Calculated properties

compound  space group  case  observed  method  remark  result
tetragonal GaPSe4  I-4, no. 82  absolute temperature 300 K  -  r2SCAN+rVV10  -  phonon frequency at 50% of cumulative κ_lat (grain size 100 nm) 45 cm^-1; phonon frequency at 90% of cumulative κ_lat (grain size 100 nm) 104 cm^-1
Rh2B  Fdd2  -  -  DFT (r2SCAN)  -  reflectivity (450 nm) 50 %; reflectivity (550 nm) 59 %; reflectivity (633 nm) 62 %; reflectivity (650 nm) 63 %
triclinic Bi3AlInCu3  P-1, no. 2  ISPIN = 1  -  r2SCAN+rVV10  -  mass per unit volume 8.52 g/cm^3; cohesive energy 3.37 eV atom⁻¹; electronic DOS g(E_F) 0.254 per eV per atom
Mg8Pd  I4/mmm  (100) surface, ending in Mg over 2 Mg  -  DFT (r2SCAN)  -  vertical relaxation of surface magnesium (negative towards the centre of the slab) 0.18 Å
monoclinic SnAu6Ti  C2/m, no. 12  +0.75% equibiaxial strain in (001)  -  DFT (r2SCAN)  -  longest Au–X distance (X = first-shell neighbor) 3.118 Å; ε_zz (z normal to the (001) plane) -1.311 %
tetragonal Rh9CrMg2  P4/mmm, no. 123  -  -  DFT (r2SCAN)  -  C11 287 GPa; C12 170 GPa; C13 170 GPa; C33 279 GPa; C44 129 GPa; C66 142 GPa
BaIrAgGa2  P4/mmm  -  -  DFT (r2SCAN)  -  density of states at the Fermi level 0.28 per eV per atom
tetragonal MnCsAs  P4/nmm, no. 129  -  -  r2SCAN+rVV10  -  average self-force constant of Cs 38 N/m; average self-force constant of Mn 91 N/m; average self-force constant of As 103 N/m
tetragonal Al2CS  P-4m2, no. 115  absolute temperature 300 K  -  DFT (r2SCAN)  -  frequency ω at which the normalized cumulative κ_L reaches 50% 143 cm^-1; frequency ω at which the normalized cumulative κ_L reaches 90% 265 cm^-1
monoclinic Sn4Au3  C2/m, no. 12  -  -  DFT (r2SCAN)  -  bulk resistivity times mean free path along the axis where the product is largest 18.0 ×10⁻¹⁶ Ω m²
TlNbF6  R-3  -  -  DFT (r2SCAN)  -  nearest-neighbour Nb–F distance 1.91 Å; nearest-neighbour Tl–F distance 2.81 Å
monoclinic Ga2Cu4Ca3  C2/m, no. 12  -  -  DFT (r2SCAN)  -  lightness (L*) 82; CIELAB a* -1; b* (CIELAB color) 2; chroma C* 2
orthorhombic NiPtRhOs  Pmmm, no. 47  +2.4% equibiaxial strain in (010)  -  MACE-MPA-0 (machine-learned potential)  -  atomic volume 14.1 Å³/atom
quadruple perovskite Fe4Cu3TmO12  Im-3, no. 204  -  -  DFT (r2SCAN)  -  T_N (without 4f moments) 614 K; MFA critical temperature neglecting the 4f magnetic moments 851 K; Weiss temperature neglecting the 4f magnetic moments -893 K; spin-wave bandwidth 101 meV; maximum magnon velocity 31 km/s
monoclinic TiInF4  C2/c, no. 15  -  -  r2SCAN+U  -  nearest-neighbour Ti–F distance 1.92 Å; nearest-neighbour In–F distance 2.47 Å
amorphous 72.2La2O3·13Ta2O5·14.8ZrO2  -  -  -  r2SCAN+rVV10  a learned potential made the glass  harmonic specific heat at 500 K 0.370 J g⁻¹ K⁻¹; harmonic specific heat at 600 K 0.378 J g⁻¹ K⁻¹
D019 AlTi3  -  -  formation enthalpy = -100.4 kJ/mol (300 K)  AM05  doubtful: it includes the strain energy of another functional's geometry  formation energy from the elements -0.29 eV atom⁻¹
Al5Ni2  -  slab model of the (001) surface, ≈10 Å thick, Al → In substitution at the outermost Al sites  -  BEEF-vdW  doubtful  average DOS within approximately ±0.2 eV of the Fermi level 0.385 states/eV per atom
Zr2Rh2Ga3  C2/m  -  -  DFT (r2SCAN)  -  atomic volume 16.8 Å³/atom
cubic MoRbCs2Br6  Fm-3m, no. 225  -  -  r2SCAN+U+rVV10  -  nearest-neighbour Mo–Br distance 2.61 Å; nearest-neighbour Rb–Br distance 3.15 Å; nearest-neighbour Cs–Br distance 4.08 Å
orthorhombic Mn2HfB4  Immm, no. 71  double counting: fixed, bands: r2scan, kelvin: 600  -  r2SCAN+DMFT at 600 K with a fixed double counting  -  smaller of the magnetic-ion shares of the valence and conduction band edge states in DMFT, taken as 0 when no gap exists or a wide band sets it 0.00 %
orthorhombic Ru2BaGe2  Fddd, no. 70  -  -  DFT (r2SCAN)  -  T_c (μ* = 0.10) 0.00 K; T_c (μ* = 0.16) 0.00 K
monoclinic MgPbLiCl5  C2/c, no. 15  -  -  r2SCAN+rVV10  -  hull distance 60 meV per atom; cohesive energy 3.49 eV atom⁻¹; mass per unit volume 3.68 g/cm^3; DFT+SOC formation energy -1.815 eV atom⁻¹
tetragonal SnGe2O4  P42/mbc, no. 135  -  -  DFT (r2SCAN)  -  electron band mass 0.44 m0
a-Ge36Si27Te37  -  -  -  r2SCAN+rVV10  a learned potential made the glass  mass density ρ_m 4.765 g/cm^3; E 42.8 GPa; average CN 3.25; average bond length 2.530 Å; formation energy per atom (E_form) 0.0995 eV atom⁻¹
monoclinic Pt2Ni4Co3  C2/m, no. 12  -  -  DFT (r2SCAN)  -  μ_0M_s 1.05 T; spin polarization P at the Fermi energy -69 %
Cs5PtAs2  P63/mmc  -  -  r2SCAN+rVV10  -  ħω_p 0.88 eV; square root of the mean-square Fermi velocity 1.43 ×10⁵ m/s; bulk resistivity × electron mean free path 102 ×10⁻¹⁶ Ω m²; smallest intraband plasma frequency 0.60 eV; largest principal plasma frequency 1.28 eV; ρλ product along the best axis 55.2 ×10⁻¹⁶ Ω m²
monoclinic Ga2Ag2S3Te  C2, no. 5  +1.5% biaxial strain in (010), no Poisson relaxation  -  PET-OMat-S (machine-learned potential)  -  lowest zone-center optical phonon frequency (negative if imaginary) 34.27 cm^-1
β-B2O3  -  -  B2O3 (amorphous): optical gap = 7.2 eV  hybrid DFT (HSE06)  -  computed VBM–CBM gap 10.64 eV
tetragonal HgAsP  P41212, no. 92  temperature: 600, bands: hse06, carriers: holes, doping: 19  -  strained cells' levels (r2SCAN, without spin-orbit coupling)  -  hole deformation potential 2.0 eV
MgS2O6  R3  -  -  rVV10  -  lowest zone-center optical phonon frequency (negative if imaginary) 115.5 cm^-1
monoclinic La4BaSe5  C2/m, no. 12  -  -  r2SCAN+rVV10  -  interband part of Im ε(ω) at a photon energy of 3 eV 1.1; interband part of Im ε(ω) at a photon energy of 5 eV 7.8